Computed values

According to r²SCANh, cassiterite (SnO2) has a calculated least direct gap of 2.79 eV, a density of 6.98 g/cm³ and an energy above competing phases of -522 meV/atom. In the lab, it shows a band gap of 3.6 eV (tetragonal) and a density of 6.95 g/cm³ (cassiterite, single crystal).
According to HSEsol, Cu2HgSnTe3S [Cm, no. 8] has a calculated least direct gap of 0.46 eV, a density of 6.63 g/cm³ and an energy above competing phases of 27 meV/atom.
According to HSE06 hybrid DFT, β-B6O has a calculated least direct gap of 2.97 eV and a calculated band gap with spin-orbit coupling of 2.77 eV.
According to HSE06 hybrid DFT, orthorhombic La2TiO5 has a calculated least direct gap of 5.26 eV and a calculated band gap with spin-orbit coupling of 5.12 eV.
According to HSE06 hybrid DFT, CdPdH2F8 [C2/m, no. 12] has a calculated least direct gap of 4.35 eV and a calculated band gap with spin-orbit coupling of 4.13 eV.
According to r2SCAN meta-GGA, PbMgCdO4 [Imma, no. 74] has a calculated least direct gap of 1.24 eV and a calculated band gap with spin-orbit coupling of 1.24 eV.
At the HSE06 hybrid DFT level, SiN2S2O8F6 [C2/m] shows a calculated least direct gap of 3.55 eV.
According to HSE06 hybrid DFT, K2SiP2 [Ibam, no. 72] has a calculated least direct gap of 2.56 eV, a density of 2.05 g/cm³ and an energy above competing phases of -113 meV/atom.
According to r²SCAN+rVV10, K2GeTeS2 [C2/m] has a calculated least direct gap of 1.82 eV and a calculated band gap with spin-orbit coupling of 1.53 eV.
According to HSE06 hybrid DFT, AlCr3VS8 [R3m, no. 160] has a calculated least direct gap of 1.47 eV.
According to r2SCAN meta-GGA, CaAl2Si2-type BaMg2As2 has a calculated least direct gap of 2.02 eV.
According to HSE06 hybrid DFT, Cs2U(PO4)2 [P-3m1, no. 164] has a calculated least direct gap of 3.35 eV.